DFT results

compound & space group & theory & result \\
\hline
Ba6I3PPt2 & C2/m & r2SCAN+rVV10 & Ba–Pt nearest-neighbor distance 3.14 angstrom; Ba–P nearest-neighbor distance 3.17 angstrom; Ba–I nearest-neighbor distance 3.64 angstrom \\
AgCa2Cl6Tl & R3 & r2SCAN+rVV10 & Ca–Cl nearest-neighbor distance 2.69 angstrom; Ag–Cl nearest-neighbor distance 2.73 angstrom; Tl–Cl nearest-neighbor distance 3.05 angstrom \\